LaYFe2Si4 in Pm by r2SCAN meta-GGA -> resistivity times mean free path along worst axis 51.3 ×10⁻¹⁶ Ω m²
monoclinic La<sub>3</sub>Rh<sub>4</sub>Al<sub>2</sub> in C2/m by r2SCAN meta-GGA -> resistivity times mean free path along worst axis 27.6 ×10⁻¹⁶ Ω m²
orthorhombic TiRu<sub>6</sub>Ga<sub>5</sub> in Cmmm by r2SCAN meta-GGA -> resistivity times mean free path along worst axis 11.8 ×10⁻¹⁶ Ω m²
CaPd3Sn in Cmcm by r2SCAN meta-GGA -> resistivity times mean free path along worst axis 24.3 ×10⁻¹⁶ Ω m²
tetragonal VRh<sub>2</sub>Al<sub>3</sub> in P4/mmm by r2SCAN meta-GGA -> resistivity times mean free path along worst axis 36.5 ×10⁻¹⁶ Ω m²
orthorhombic AgAu<sub>5</sub>Al<sub>4</sub> in Immm by r2SCAN meta-GGA -> resistivity times mean free path along worst axis 15.3 ×10⁻¹⁶ Ω m²
rhombohedral Y<sub>3</sub>Fe<sub>6</sub>Co<sub>2</sub>Ni in R-3m by r2SCAN meta-GGA -> resistivity times mean free path along worst axis 18.1 ×10⁻¹⁶ Ω m², spin polarisation of current 46 %
tetragonal Sr<sub>2</sub>Ag<sub>3</sub>AuIn<sub>4</sub> in P-4m2 by r2SCAN meta-GGA -> resistivity times mean free path along worst axis 48.1 ×10⁻¹⁶ Ω m²